Calculated properties

2H-Ge by optB86b-vdW => volume of the unit cell 95.67 Å³, number of atoms in the cell 4, volume per atom 23.92 Å³
monoclinic Nb₃Ta₂C₄ (C2/m, monoclinic) by DFT-r2SCAN => volume of the unit cell 220.5 Å³, number of atoms in the cell 18
tetragonal NbTiInO₆ (P4₂nm, tetragonal) by DFT-r2SCAN => volume of the unit cell (18 atoms) 209.3 Å³, volume per atom 11.63 Å³
hexagonal TaMoN₂ (P6₃/mmc, hexagonal) by DFT-PBEsol => volume of the unit cell 81.54 Å³, number of atoms in the cell 8, volume per atom 10.19 Å³
MgGeO3 (C2/m) by DFT-PBEsol => volume of the unit cell 202.8 Å³, number of formula units Z 4, volume per atom 10.14 Å³
orthorhombic PbSn₂Si (Pmm2, orthorhombic) by MACE-MPA-0 (machine-learned potential) => volume of the unit cell 130.6 Å³, number of formula units Z 1, volume per atom 32.64 Å³
TaWCo9Cu (R3m) by DFT-PBEsol => volume of the unit cell (hexagonal axes, Z = 3) 404.8 Å³
CdHgSe2 (Cm) by SevenNet-0 (machine-learned potential) => volume of the unit cell (16 atoms) 487.3 Å³
tetragonal CdRbSb (P4/nmm, tetragonal) by PET-OMAD-S (machine-learned potential) => volume of the unit cell (Z = 2) 198.0 Å³
cubic KB₆ (Pm3̄m, cubic) by LAK => volume of the unit cell 75.32 Å³, number of formula units Z 1, volume per atom 10.76 Å³
SiSn (Iba2) by rSCAN => volume of the unit cell (16 atoms) 396.2 Å³
cubic Ni₂ZrMg (Fm3̄m, cubic) by DFT-r2SCAN => volume of the unit cell (16 atoms) 239.4 Å³, volume per atom 14.96 Å³
monoclinic B₈C₄SeS₃ (C2, monoclinic) by DFT-r2SCAN => volume of the unit cell 290.6 Å³, number of formula units Z 2
hexagonal AuCaAs (P6₃/mmc, hexagonal) by r2SCAN+rVV10 => volume of the unit cell 131.9 Å³, number of atoms in the cell 6
Fe4GaGe3 (R3) by DFT-r2SCAN => volume of the unit cell (hexagonal axes) 312.5 Å³, number of atoms in the cell 24
orthorhombic RhMn₂S₄ (Imma, orthorhombic) by r2SCAN+rVV10 => volume of the unit cell 506.2 Å³, number of atoms in the cell 28
orthorhombic Sn₃Ag₃Y₃SrBa₂ (Imm2, orthorhombic) by r2SCAN+rVV10 => volume of the unit cell (Z = 2) 695.7 Å³
monoclinic SbOF₃ (P2₁/c, monoclinic) by r2SCAN+rVV10 => volume of the unit cell 266.8 Å³, number of formula units Z 4
monoclinic Si₂GeO₆ (Cm, monoclinic) by DFT-r2SCAN => volume of the unit cell (Z = 2) 155.8 Å³
monoclinic SbOF (P2₁/m, monoclinic) by DFT-PBE => volume of the unit cell (6 atoms) 100.5 Å³
orthorhombic Al₂In₂P₃As (Pmm2, orthorhombic) by PBE+D4 => volume of the unit cell 187.7 Å³, number of formula units Z 1
tetragonal ZnMgTe₂ (P4̄m2, tetragonal) by PET-OMAD-S (machine-learned potential) => volume of the unit cell 122.4 Å³, number of formula units Z 1
orthorhombic TaHfSi (Ima2, orthorhombic) by BEEF-vdW => volume of the unit cell (12 atoms) 207.8 Å³
orthorhombic Cd₄S₂SeTe (Pmm2, orthorhombic) by DFT-r2SCAN => volume of the unit cell 228.5 Å³, number of formula units Z 1, volume per atom 28.56 Å³